At the HSE06 + spin-orbit coupling level, the ZnS1−xSex (x = 0.9375)/magnesium sulfide heterojunction, strained to GaAs (001) shows a ΔEc (MgS relative to ZnS0.0625Se0.9375) of 0.558 eV, a ΔEv (ZnS0.0625Se0.9375 relative to MgS) of 1.636 eV, a calculated band gap Eg of ZnS0.0625Se0.9375 of 2.340 eV and a calculated band gap Eg of MgS of 4.534 eV.
At the r2SCAN+rVV10 level, Ba3P2S8 (R-3m) shows a volume of 25 Å³/atom.
At the DFT (r2SCAN) level, InAl2P3 (Imm2) (at 4 GPa) shows a softest optical mode frequency at q = 0 (negative if unstable) of 91.54 cm^-1, a mean phonon thermal conductivity κph at a temperature of 300 K of 36.20 W/(m·K) and a directionally averaged lattice thermal conductivity at 300 K without isotope scattering of 36.29 W/(m·K).
At the SOGGA11-X level, Cd2Hg3ZnS6 (Cm) shows a calculated Eg^dir of 2.953 eV.
At the DFT (r2SCAN) level, La2ZrFe9 (R-3m) shows a bulk modulus of 105 GPa.
At the DFT (r2SCAN) level, MgAl2Se4 (Pnma) (remark: the crystal is unstable) shows a reaction energy ΔE_rxn for decomposition releasing Se(s) of 1.70 eV per Se atom.
At the hybrid DFT (HSE06) level, Au8SF6 (R-3) (remark: without LO-TO splitting) shows a maximum zone-center phonon frequency (no LO-TO splitting) of 419 cm^-1.
According to rVV10, C7H9NO6S (P-1) (at 0.5 GPa) has a calculated Eg^dir of 3.201 eV.